{"formula": "Nb6PtSb", "sg": "Pm-3", "xc": "r²SCAN", "ΔE_hull [meV atom⁻¹]": 78, "E_coh [eV per atom]": 6.18, "DOS at the Fermi level [per eV per atom]": 1.40, "Sommerfeld constant without mass enhancement [mJ/(mol K²)]": 26.48, "density ρ [g cm⁻³]": 10.15, "ΔHf (incl. SOC) [eV per atom]": -0.338}
{"formula": "Ni2Te3O8", "sg": "C2/c", "xc": "r2SCAN+U", "isochoric molar heat capacity at 50 K [J/(mol K)]": 46, "isochoric molar heat capacity at 100 K [J/(mol K)]": 113, "isochoric molar heat capacity at 200 K [J/(mol K)]": 204, "isochoric molar heat capacity at 298 K [J/(mol K)]": 252, "isochoric molar heat capacity at 600 K [J/(mol K)]": 302, "isochoric molar heat capacity at 1000 K [J/(mol K)]": 316}
{"formula": "KAmS2", "sg": "R-3m", "xc": "r2SCAN+rVV10", "ΔE_hull [meV atom⁻¹]": 0.0, "E_coh [eV per atom]": 4.32, "DOS at the Fermi level [per eV per atom]": 0.58, "Sommerfeld constant without mass enhancement [mJ/(mol K²)]": 5.44, "density ρ [g cm⁻³]": 5.39, "ΔHf (incl. SOC) [eV per atom]": -1.938}
{"formula": "MgFe2B2", "sg": "I4/mmm", "xc": "PBEsol+DMFT", "remark": "not the ground state", "Sommerfeld parameter γ [mJ/(mol K²)]": 28.155}